Calculated properties

Crystal  Space group  Functional  Remark  Total spin moment [μB per formula unit]
TlMnF₆  R3̄, #148  PBEsol+SOC  another spin order may be lower  3.99
rhombohedral BiFeO3  R3c  vdW-DF2  in its own antiferromagnetic order  0.00
BaLaSb₃  Fmmm, #69  DFT-PBE  -  0.00
Rb₂CrF₅  P4/mmm, #123  rMGGAC  -  0.00
copper titanate  P1̄, #2  r2SCAN+U  -  0.00
Ti2WAl  P4/mmm  DFT-r2SCAN  -  0.00
MnFePtPd  Cmmm, #65  DFT-r2SCAN  another spin order may be lower  7.78
Cr₃Zn  Pm3̄n, #223  DFT-r2SCAN  -  0.00
MgCr2TiO6  R3  r2SCAN+U  -  6.0
Fe₂OsAlGe₂  I4mm, #107  DFT-r2SCAN  -  0.00
PdSn₃  Cmce, #64  DFT-r2SCAN  -  0.00
YFe2B2  P-1  DFT-r2SCAN  -  0.00
MnRhPtZn  F4̄3m, #216  DFT-r2SCAN  other calculations of this phase find no net moment  4.55
Ba₄EuAl₂Si₇  C2/m, #12  PBE+U  another spin order may be lower  7.11
Ga₂VO₄  Imma, #74  r2SCAN+rVV10  -  0.00
ThVB₄  Cmmm, #65  DFT-r2SCAN  -  0.00
GdRhIn5  P4/mmm  DFT-PBEsol  other calculations of this phase find no net moment  6.88
alpha-sodium iridate  -  DFT-PBEsol  -  0.99
SrIrV₂O₈  P3̄m1, #164  DFT-r2SCAN  -  0.00
CdIn₃AsSe₄  P1, #1  r2SCAN+rVV10  -  0.00
Be2Al  Fd-3m  DFT-r2SCAN  -  0.00
Mg24Zn4CrV3O32  I4/mmm  r2SCANh  the magnetic order is undecided  1.00
CoAlRuCu  I4/mmm, #139  DFT-HSE06  another spin order may be lower  2.83
La4NiCd  F-43m  DFT-PBE  -  0.00